Calculated properties

Within DFT-r2SCAN, Al2IrLa (#63) is found to have a cell volume V of 335.0 Å³ and a number of formula units Z of 4.
Within PET-OMAD-S (machine-learned potential), Ga2InO6Y (#8) is found to have a unit cell volume of 244.6 Å³ and a number of atoms in the cell of 20.
Within SevenNet-0 (machine-learned potential), Ag5Mn2Sb (#107) (remark: doubtful: it relaxed to a cell whose proportions differ from the given one's by over 8%) is found to have a cell volume (16 atoms) of 294.1 Å³ and a volume per atom of 18.38 Å³.
HRh2 (#166) was studied in DFT-r2SCAN, where its unit cell volume (hexagonal axes, 9 atoms) equals 90.27 Å³.
Within DFT-r2SCAN, chalcopyrite copper indium sulfide (#122) is found to have a unit cell volume of 339.4 Å³, a number of atoms in the cell of 16 and a volume per atom of 21.21 Å³.
Al4B3GaSb8 (#8) was studied in DFT-r2SCAN, where its cell volume V equals 802.4 Å³, its number of formula units Z equals 2 and its volume per atom equals 25.07 Å³.
Within r²SCAN+SOC, Ga2RuV5 (#115) is found to have a conventional cell volume (Z = 1) of 106.4 Å³.
F4GaHg (#2) was studied in DFT-r2SCAN, where its unit cell volume equals 373.7 Å³ and its number of formula units Z equals 4.
Within DFT-r2SCAN, Y4In2N (I4/mmm) is found to have a volume of the unit cell of 355.7 Å³ and a number of formula units Z of 2.
CaPb2SnSe4 (P4/mmm) was studied in r²SCAN+rVV10, where its unit-cell volume equals 222.8 Å³ and its number of formula units Z equals 1.
MgO6ReSr2 (#225) was studied in DFT-PBE, where its cell volume (Z = 4) equals 503.8 Å³.
Within r²SCAN+rVV10, CdEuSn (#189) is found to have a cell volume (9 atoms) of 244.1 Å³.
Al5Ru (#164) was studied in DFT-HSE06, where its conventional cell volume equals 92.99 Å³, its number of formula units Z equals 1 and its volume per atom equals 15.50 Å³.
K3P7 (#157) was studied in DFT-r2SCAN, where its volume of the conventional unit cell equals 323.2 Å³, its number of atoms in the cell equals 10 and its volume per atom equals 32.32 Å³.
Within DFT-r2SCAN, AsBaCu (#194) is found to have a unit cell volume of 150.7 Å³ and a number of atoms in the cell of 6.
FNSn (#216) was studied in WC, where its unit cell volume equals 147.5 Å³, its number of formula units Z equals 4 and its volume per atom equals 12.29 Å³.